DFT-r2SCAN predicts that In<sub>2</sub>CuSc [I4/mmm] has an E above hull of 11 meV/atom, a cohesive energy E<sub>c</sub> of 3.56 eV/atom, a total density of states (TDOS) at E<sub>F</sub> of 0.29 per eV per atom, an unrenormalized Sommerfeld coefficient γ<sub>0</sub> of 2.72 mJ/(mol K²) and a crystal density of 7.24 g cm⁻³.
DFT-r2SCAN predicts that Cu2Au2Zn3 [R-3m] has an E above hull of 71 meV/atom, a cohesive energy E<sub>c</sub> of 2.82 eV/atom, a total density of states (TDOS) at E<sub>F</sub> of 0.25 per eV per atom, an unrenormalized Sommerfeld coefficient γ<sub>0</sub> of 4.06 mJ/(mol K²), a crystal density of 11.88 g cm⁻³ and a heat of formation with spin-orbit effects included of -0.110 eV/atom.
DFT-r2SCAN predicts that Sn<sub>2</sub>Zn [Fm-3m] has an E above hull of 158 meV/atom, a cohesive energy E<sub>c</sub> of 2.51 eV/atom, a total density of states (TDOS) at E<sub>F</sub> of 0.31 per eV per atom, an unrenormalized Sommerfeld coefficient γ<sub>0</sub> of 2.19 mJ/(mol K²), a crystal density of 6.72 g cm⁻³ and a heat of formation with spin-orbit effects included of 0.160 eV/atom.
DFT-r2SCAN gives Sr2Pd5Zn4 [Fmmm] an E above hull of 34 meV/atom, a cohesive energy E<sub>c</sub> of 3.34 eV/atom, a total density of states (TDOS) at E<sub>F</sub> of 0.35 per eV per atom, an unrenormalized Sommerfeld coefficient γ<sub>0</sub> of 9.1 mJ/(mol K²) and a crystal density of 7.51 g cm⁻³.
DFT-r2SCAN gives CoFe<sub>6</sub> [R-3m] an E above hull of 8 meV/atom, a cohesive energy E<sub>c</sub> of 4.74 eV/atom, a total density of states (TDOS) at E<sub>F</sub> of 0.60 per eV per atom, an unrenormalized Sommerfeld coefficient γ<sub>0</sub> of 9.80 mJ/(mol K²) and a crystal density of 8.10 g cm⁻³.
r2SCAN+U predicts that Fe<sub>2</sub>CsP<sub>6</sub>O<sub>18</sub> [C2/m] has an E above hull of 0.0 meV/atom, a total density of states (TDOS) at E<sub>F</sub> of 0.41 per eV per atom, an unrenormalized Sommerfeld coefficient γ<sub>0</sub> of 26.5 mJ/(mol K²) and a crystal density of 3.03 g cm⁻³.
DFT-r2SCAN predicts that CoV<sub>3</sub>Ti<sub>2</sub> [R-3m] has an E above hull of 19 meV/atom, a cohesive energy E<sub>c</sub> of 4.81 eV/atom, a total density of states (TDOS) at E<sub>F</sub> of 0.49 per eV per atom, an unrenormalized Sommerfeld coefficient γ<sub>0</sub> of 6.96 mJ/(mol K²) and a crystal density of 6.07 g cm⁻³.
DFT-r2SCAN gives Au<sub>6</sub>AgMg<sub>3</sub> [P2<sub>1</sub>/m] an E above hull of 8 meV/atom, a cohesive energy E<sub>c</sub> of 3.28 eV/atom, a total density of states (TDOS) at E<sub>F</sub> of 0.26 per eV per atom, an unrenormalized Sommerfeld coefficient γ<sub>0</sub> of 6.1 mJ/(mol K²), a crystal density of 13.01 g cm⁻³ and a heat of formation with spin-orbit effects included of -0.428 eV/atom.